First-principles data

[HSE06 hybrid DFT] La₂Mg₂NSb₂ (space group I4/mmm, #139), Laᵢ× defect, pure-element reservoirs, 35-atom supercell (remark: doubtful: it includes the strain energy of another functional's geometry): ΔEf = 3.2 eV
[r2SCAN meta-GGA] CsBa2BiO5 (space group Immm): electron effective mass m* = 0.83 m_e